First-principles data

Formula & Symmetry & Method & Result \\
\hline
SrCu2Sn & P63/mmc & r²SCAN & unit cell volume 182.5 Å³; number of atoms in the cell 8; volume per atom 22.81 Å³ \\
cubic Hf3N4 & I-43d & revPBE & volume of the conventional unit cell (Z = 4) 310.5 Å³; volume per atom 11.09 Å³ \\
MgCdSe2 & P4/mmm & LDA & volume of the conventional unit cell 83.00 Å³; number of formula units Z 1 \\
MnFePtNi & P4mm & GGA-PBEsol & conventional cell volume (4 atoms) 50.52 Å³ \\
Ta5V4Mo & Cm & GGA-PBEsol & volume of the conventional unit cell (20 atoms) 311.0 Å³ \\
MoGeSi & I4mm & r²SCAN & unit cell volume 85.40 Å³; number of atoms in the cell 6 \\
GaAl8N9 & P3m1 & r²SCAN & unit cell volume (Z = 4) 756.7 Å³ \\
Na6CdS4 & P6_3mc & r²SCAN & unit cell volume (Z = 2) 499.8 Å³; volume per atom 22.72 Å³ \\
KAgLa2Cd2F12 & P-6 & GGA-PBEsol & conventional cell volume 246.4 Å³; number of formula units Z 1 \\
TiTe & F-43m & SevenNet-0 (machine-learned potential) & unit-cell volume (8 atoms) 259.8 Å³; volume per atom 32.47 Å³ \\
SrSn3O4 & P-62c & HSE06 & unit cell volume 291.7 Å³; number of atoms in the cell 16 \\
AlBN2 & P-6m2 & PBE+D3(BJ) & cell volume V 48.85 Å³; number of formula units Z 1 \\
La2YFe3Si6 & C2/m & r²SCAN & volume of the conventional unit cell (24 atoms) 419.9 Å³ \\
V5Al2C3 & R-3m & HSE12s & cell volume (hexagonal axes) 327.1 Å³; number of formula units Z 3; volume per atom 10.90 Å³ \\
Mo2Ru5Co & P4/mmm & r²SCAN & unit-cell volume 109.0 Å³; number of atoms in the cell 8; volume per atom 13.63 Å³ \\
1T-HfSe2 & P-3m1 & PBE+D3(BJ) & unit-cell volume (Z = 1) 72.66 Å³ \\